First-principles data

1. CoNi2Ga [P4/mmm, no. 123]: LDA unit-cell volume 42.53 Å³, number of atoms in the cell 4, volume per atom 10.63 Å³
2. Y5InAs4 [Cmcm, no. 63]: r2SCAN unit-cell volume (Z = 4) 1018 Å³
3. MnGa2S4 [I-4]: HSE06 unit-cell volume 312.2 Å³, number of atoms in the cell 14, volume per atom 22.30 Å³
4. Ba2LaSbO6 [Fm-3m, no. 225]: PBE unit-cell volume 666.0 Å³, number of atoms in the cell 40
5. ScRhSb [F-43m, no. 216]: r2SCAN unit-cell volume (Z = 4) 248.5 Å³
6. MgRuSi2O6 [C2/m]: HSE06 unit-cell volume (Z = 2) 214.8 Å³
7. In2AlAsSb2 [P3m1, no. 156]: PBEsol unit-cell volume (6 atoms) 183.8 Å³, volume per atom 30.63 Å³
8. alpha-MoO3 [Pnma]: optB88-vdW unit-cell volume (Z = 4) 204.9 Å³
9. La2Sb3O9H3 [Pnma, no. 62]: r2SCAN unit-cell volume (68 atoms) 935.0 Å³
10. CaPd12Sn3 [P4/mmm, no. 123]: r2SCAN unit-cell volume (Z = 1) 260.8 Å³
11. InAlZnO4 [R3m, no. 160]: LDA unit-cell volume (hexagonal axes) 230.5 Å³, number of formula units Z 3
12. Cs2GeCl4Br2 [I4/mmm, no. 139]: PET-MAD-S 1.6 (machine-learned potential) unit-cell volume (Z = 2) 574.6 Å³, volume per atom 31.92 Å³
13. ordered NiGe0.25Si0.75 [P21/m, no. 11]: r2SCAN unit-cell volume (16 atoms) 196.0 Å³
14. RhCu2Be2 [Cmmm]: r2SCAN unit-cell volume (Z = 4) 208.4 Å³, volume per atom 10.42 Å³
15. NbAu [P4/mmm, no. 123]: MACE-MPA-0 (machine-learned potential) unit-cell volume (Z = 1) 35.25 Å³
16. MgNiZrO4 [P2, no. 3]: r2SCAN+U unit-cell volume 753.9 Å³, number of formula units Z 10
17. K2TaSbO6 [P4/mmm, no. 123]: SevenNet-l3i5 (machine-learned potential) unit-cell volume (10 atoms) 130.3 Å³
18. Li2TaBiO6 [R3, no. 146]: SevenNet-l3i5+D3(BJ) (machine-learned potential) unit-cell volume (hexagonal axes, 30 atoms) 335.0 Å³
19. Sr2Sb2O5 [C2/m, no. 12]: N12 unit-cell volume 320.2 Å³, number of atoms in the cell 18
20. HfMoC [P31m]: r2SCAN unit-cell volume 126.0 Å³, number of formula units Z 3
21. β-Si3N4 [P63/m]: HSE06 unit-cell volume (Z = 2) 144.9 Å³
22. ordered Mg0.8Cd0.2Te [R3m, no. 160]: TM unit-cell volume (hexagonal axes, 30 atoms) 1001 Å³, volume per atom 33.38 Å³
23. PdHg [P4/nmm]: r2SCAN unit-cell volume 73.16 Å³, number of formula units Z 2
24. Hf3Zr2TiAg6 [Cmm2, no. 35]: MS-PBEl unit-cell volume (24 atoms) 457.1 Å³, volume per atom 19.04 Å³